First-principles data

compound; space group; theory; result
AlIn3O6; R-3, no. 148; r²SCAN+rVV10; "cell volume V (hexagonal axes) 704.4 Å³; number of formula units Z 6"
GeAs4STe6; P-3m1, no. 164; rVV10; "cell volume V 337.9 Å³; number of formula units Z 1"
In; Im-3m, no. 229; DFT-PBEsol; "unit cell volume 52.04 Å³; number of atoms in the cell 2"
C4H3N3; Pc, no. 7; r²SCAN+rVV10; "unit-cell volume 204.0 Å³; number of formula units Z 2"
GaIn2Sb3; Cm, no. 8; DFT-PBEsol; "unit cell volume (Z = 4) 781.1 Å³; volume per atom 32.55 Å³"
hexagonal Gd2O3; P-3m1; DFT-PBEsol; "unit-cell volume (5 atoms) 69.38 Å³; volume per atom 13.88 Å³"
NbTiS4; R-3m, no. 166; DFT-PBEsol; conventional cell volume (hexagonal axes, Z = 3) 285.6 Å³
Mg2CaAs2; P-3m1, no. 164; DFT-PBEsol; "volume of the unit cell 114.7 Å³; number of formula units Z 1"
Fe4GdP12; Im-3, no. 204; DFT-r2SCAN; "unit cell volume 468.2 Å³; number of atoms in the cell 34; volume per atom 13.77 Å³"
Zn2RbCsBr6; P-6m2, no. 187; DFT-PBEsol; "cell volume V 301.6 Å³; number of atoms in the cell 10"
Ag3SbO4; P4122; DFT-r2SCAN; "unit cell volume 446.4 Å³; number of formula units Z 4; volume per atom 13.95 Å³"
Pb3Hg; Pm-3m, no. 221; r²SCAN+rVV10; unit cell volume (Z = 1) 114.6 Å³
W2As2Se; R-3m, no. 166; rev-vdW-DF2; volume of the conventional unit cell (hexagonal axes, Z = 3) 269.3 Å³
Al6As5Se; C2/m, no. 12; DFT-r2SCAN; "conventional cell volume 440.4 Å³; number of atoms in the cell 24"
SnCuSb; Pmn21, no. 31; DFT-r2SCAN; cell volume V (Z = 2) 136.4 Å³
Li2Au4In3; C2/m; DFT-r2SCAN; "unit cell volume 332.8 Å³; number of formula units Z 2"
AuSr2Sb; Fm-3m, no. 225; r²SCANh; "unit-cell volume 490.7 Å³; number of atoms in the cell 16"
Pt3Ir5; P4/mmm, no. 123; DFT (LDA); "cell volume 114.5 Å³; number of formula units Z 1"
GaPtBa; P-6m2, no. 187; DFT (LDA); "conventional cell volume (3 atoms) 74.69 Å³; volume per atom 24.90 Å³"
AlInMgO4; Imma, no. 74; DFT-r2SCAN; "volume of the unit cell 311.6 Å³; number of atoms in the cell 28"
GaCrV6; Pm-3, no. 200; DFT-r2SCAN; "unit cell volume 105.8 Å³; number of formula units Z 1; volume per atom 13.23 Å³"
Rh2GdSi2; I4/mmm, no. 139; DFT-HSE06; "conventional cell volume 163.0 Å³; number of formula units Z 2; volume per atom 16.30 Å³"
ScHfIrCo; F-43m; DFT-r2SCAN; "unit-cell volume (Z = 4) 264.2 Å³; volume per atom 16.51 Å³"
Ta2HfC2; Immm, no. 71; DFT-PBEsol; "volume of the unit cell 134.6 Å³; number of formula units Z 2"